Within DFT-r2SCAN, tetragonal Ba₂MgIn₃Ge₄ (P4̄m2, #115) is found to have a shear modulus G of 18.0 GPa, an elastic modulus of 47.9 GPa, a Poisson's ratio (μ) of 0.33, a density of 5.84 g/cm³, a hydrostatic bulk modulus of 47.8 GPa and a universal anisotropic index of 1.7.
monoclinic Pd₂GaAl (P2₁, #4) was studied in DFT-r2SCAN, where its shear modulus G equals 64.2 GPa, its elastic modulus equals 170 GPa, its Poisson's ratio (μ) equals 0.32, its density equals 8.84 g/cm³, its hydrostatic bulk modulus equals 159 GPa and its universal anisotropic index equals 0.03.
monoclinic BaZnVF₇ (P2₁/c, #14) was studied in r2SCAN+U, where its shear modulus G equals 29.3 GPa, its elastic modulus equals 76.6 GPa, its Poisson's ratio (μ) equals 0.31, its density equals 4.87 g/cm³, its hydrostatic bulk modulus equals 65.9 GPa and its universal anisotropic index equals 0.43.
hexagonal ScNi₂Zn₃ (P6/mmm, #191) was studied in DFT-r2SCAN, where its shear modulus G equals 58.0 GPa, its elastic modulus equals 151 GPa, its Poisson's ratio (μ) equals 0.30, its density equals 7.03 g/cm³, its hydrostatic bulk modulus equals 128 GPa and its universal anisotropic index equals 0.05.